crystal, space group, method, result
CaZrSe3, Pnma, r2SCAN+rVV10 shifted to the HSE06 gap, refractive index at 589 nm for light polarized along a 3.26; index of refraction for b-polarized light (589 nm) 3.75; refractive index for 589 nm light polarised parallel to the c-axis 3.40
orthorhombic La2CoO4, Cmce, r2SCAN+U shifted to the HSE06 gap, refractive index at 589 nm for light polarized along a 2.17; index of refraction for b-polarized light (589 nm) 2.23; refractive index for 589 nm light polarised parallel to the c-axis 2.22
rhombohedral Cs2CaTa6Cl18, No. 148, r2SCAN shifted to the HSE06 gap, refractive index at 589 nm (E ⊥ c) 3.86; refractive index for 589 nm light polarised parallel to the c-axis 3.62
orthorhombic RbCeMnO4, No. 74, r2SCAN+U shifted to the HSE06 gap, refractive index at 589 nm for light polarized along a 2.04; index of refraction for b-polarized light (589 nm) 2.11; refractive index for 589 nm light polarised parallel to the c-axis 2.29
monoclinic C13H16N2O9, No. 4, r2SCAN+rVV10 shifted to the HSE06 gap, "refractive index at 8° from [001] at a wavelength of 589 nm 1.56; index of refraction for b-polarized light (589 nm) 1.69; n (λ = 589 nm, E nearly ⊥ bc) 1.79"
triclinic NbOTe4Cl4, No. 2, r2SCAN+rVV10 shifted to the HSE06 gap, real part of the refractive index at 589 nm with the electric field 24° off the b axis 3.02; index of refraction at 47° to the a-axis for a wavelength of 589 nm 3.20; refractive index at 43° from [001] at a wavelength of 589 nm 3.73
rhombohedral Na3Co3MnO8, No. 166, r2SCAN+U shifted to the HSE06 gap, refractive index at 589 nm (E ⊥ c) 2.36; refractive index for 589 nm light polarised parallel to the c-axis 2.04
monoclinic KBiGeS4, No. 14, r2SCAN+rVV10 shifted to the HSE06 gap, RI at 589 nm (close to the ab-plane normal) 2.59; index of refraction for b-polarized light (589 nm) 2.75; index of refraction at 8° to the a-axis for a wavelength of 589 nm 2.80
monoclinic MnVO4, No. 8, r2SCAN+U shifted to the HSE06 gap, refractive index at 589 nm normal to the bc plane 2.67; index of refraction for b-polarized light (589 nm) 3.13; refractive index for 589 nm light polarised parallel to the c-axis 3.38
tetragonal Rb2SnBr5Cl, No. 107, r2SCAN+rVV10 shifted to the HSE06 gap, refractive index at 589 nm (E ⊥ c) 1.94; refractive index for 589 nm light polarised parallel to the c-axis 1.90
rhombohedral Co2Fe3W(PO4)6, No. 146, r2SCAN+U shifted to the HSE06 gap, refractive index at 589 nm (E ⊥ c) 1.96; refractive index for 589 nm light polarised parallel to the c-axis 2.10
orthorhombic VO(AsO4), No. 33, r2SCAN shifted to the HSE06 gap, refractive index at 589 nm for light polarized along a 2.25; index of refraction for b-polarized light (589 nm) 2.30; refractive index for 589 nm light polarised parallel to the c-axis 2.24